{"compound": "C6H6NNaO3S", "space_group": "P21/c", "method": "r2SCAN+rVV10 shifted to the HSE06 gap", "index of refraction along b at a wavelength of 589 nm": 1.70, "refractive index (589 nm, nearly ⊥ ab plane)": 1.72, "refractive index for 589 nm light polarised at an angle of 7° to the a-axis": 1.86}
{"compound": "monoclinic rubidium praseodymium neodymium oxide (Rb3Pr2NdO6)", "space_group": "C2/m", "method": "r2SCAN shifted to the HSE06 gap", "n(589 nm, E ⊥ ab)": 1.83, "refractive index n along [100] at λ = 589 nm": 1.92, "index of refraction along b at a wavelength of 589 nm": 1.92}
{"compound": "orthorhombic barium calcium telluride (Ba2CaTe3)", "space_group": "Fddd", "method": "r2SCAN+rVV10 shifted to the HSE06 gap", "refractive index n along [100] at λ = 589 nm": 2.60, "index of refraction along b at a wavelength of 589 nm": 2.59, "real part of the refractive index for E ∥ c at 589 nm": 2.59}
{"compound": "monoclinic potassium lithium cadmium sulfide (KLiCdS2)", "space_group": "C2/m", "method": "r2SCAN+rVV10 shifted to the HSE06 gap", "refractive index at 27° from [001] at a wavelength of 589 nm": 2.04, "refractive index for 589 nm light polarised at an angle of 36° to the a-axis": 2.14, "index of refraction along b at a wavelength of 589 nm": 2.14}
{"compound": "monoclinic cesium sodium iridium oxide (Cs3NaIrO4)", "space_group": "C2/c", "method": "r2SCAN shifted to the HSE06 gap", "refractive index at 4° from [001] at a wavelength of 589 nm": 1.85, "index of refraction along b at a wavelength of 589 nm": 2.03, "refractive index n for 589 nm light polarised nearly normal to the b–c plane": 2.10}
{"compound": "orthorhombic rubidium indium molybdenum oxide (RbInMo2O8)", "space_group": "Pnma", "method": "r2SCAN shifted to the HSE06 gap", "refractive index n along [100] at λ = 589 nm": 1.94, "index of refraction along b at a wavelength of 589 nm": 1.90, "real part of the refractive index for E ∥ c at 589 nm": 1.93}
{"compound": "Zn2AlCr3S8", "space_group": "R-3m", "method": "r2SCAN shifted to the HSE06 gap", "refractive index perpendicular to the c axis at 589 nm": 2.92, "real part of the refractive index for E ∥ c at 589 nm": 2.91}
{"compound": "Ho3NSe3", "space_group": "C2/c", "method": "r2SCAN shifted to the HSE06 gap", "index of refraction along b at a wavelength of 589 nm": 2.70, "refractive index for 589 nm light polarised at an angle of 49° to the a-axis": 2.75, "refractive index at 26° from [001] at a wavelength of 589 nm": 2.78}
{"compound": "tetragonal barium europium zirconium oxide (BaEuZr2O6)", "space_group": "P4/mmm", "method": "r2SCAN shifted to the HSE06 gap", "refractive index perpendicular to the c axis at 589 nm": 2.12, "real part of the refractive index for E ∥ c at 589 nm": 2.11}
{"compound": "triclinic C4H7K3O12P2", "space_group": "P-1", "method": "r2SCAN+rVV10 shifted to the HSE06 gap", "refractive index for 589 nm light polarised at an angle of 43° to the a-axis": 1.47, "refractive index at 43° from [001] at a wavelength of 589 nm": 1.55, "refractive index at 56° from [001] at a wavelength of 589 nm": 1.57}
{"compound": "Fe3CrSb2(PO4)6", "space_group": "R3", "method": "r2SCAN+U shifted to the HSE06 gap", "refractive index perpendicular to the c axis at 589 nm": 1.84, "real part of the refractive index for E ∥ c at 589 nm": 1.89}
{"compound": "monoclinic Ba2VO3(PO4)", "space_group": "Cm", "method": "r2SCAN shifted to the HSE06 gap", "refractive index for 589 nm light polarised at an angle of 24° to the a-axis": 1.75, "refractive index at 34° from [001] at a wavelength of 589 nm": 1.79, "index of refraction along b at a wavelength of 589 nm": 1.80}
{"compound": "monoclinic strontium magnesium arsenide (Sr2Mg2As3)", "space_group": "C2/m", "method": "r2SCAN+rVV10 shifted to the HSE06 gap", "refractive index for 589 nm light polarised at an angle of 23° to the a-axis": 3.12, "index of refraction along b at a wavelength of 589 nm": 3.23, "refractive index at 59° from [001] at a wavelength of 589 nm": 3.65}
{"compound": "AcNiRhO6", "space_group": "P312", "method": "r2SCAN+U shifted to the HSE06 gap", "refractive index perpendicular to the c axis at 589 nm": 3.45, "real part of the refractive index for E ∥ c at 589 nm": 4.18}
{"compound": "monoclinic Fe4(C2O4)(PO4)2·2H2O", "space_group": "P2_1/c", "method": "r2SCAN+U+rVV10 shifted to the HSE06 gap", "refractive index for 589 nm light polarised at an angle of 4° to the a-axis": 1.70, "index of refraction along b at a wavelength of 589 nm": 1.71, "refractive index (589 nm, nearly ⊥ ab plane)": 1.80}
{"compound": "triclinic (C4H10O2N)Cl·H2O", "space_group": "P1", "method": "r2SCAN+rVV10 shifted to the HSE06 gap", "refractive index at 48° from [001] at a wavelength of 589 nm": 1.55, "589 nm refractive index along an indicatrix axis inclined at 33° to b": 1.60, "refractive index for 589 nm light polarised at an angle of 30° to the a-axis": 1.61}